Calculated properties

compound  symmetry  method  result
Bi$_{3}$Li$_{2}$NaS$_{6}$  C2/m, monoclinic  DFT (r2SCAN)  unit cell volume 537.6 Å³; number of atoms in the cell 24
hexagonal B$_{2}$Nb  -  PET-OMAD-S (machine-learned potential)  unit cell volume 27.33 Å³; number of formula units Z 1; volume per atom 9.111 Å³
AlMg$_{3}$P$_{3}$  P2$_{1}$/c, monoclinic  DFT (r2SCAN)  unit cell volume (28 atoms) 603.4 Å³
Al3P2As  P3m1  DFT-PBEsol  unit cell volume 127.3 Å³; number of atoms in the cell 6
O$_{3}$SeZn  Pbca, orthorhombic  revPBE+D3  unit cell volume 538.8 Å³; number of atoms in the cell 40
PtS$_{8}$SnTi$_{2}$  P3m1, trigonal  rVV10  unit cell volume 248.6 Å³; number of atoms in the cell 12
Ga$_{4}$Pd$_{3}$Y  P4/mmm, tetragonal  DFT (r2SCAN)  unit cell volume 144.7 Å³; number of formula units Z 1
FeGa$_{5}$Ti  P4/mmm, tetragonal  DFT (r2SCAN)  unit cell volume (7 atoms) 106.8 Å³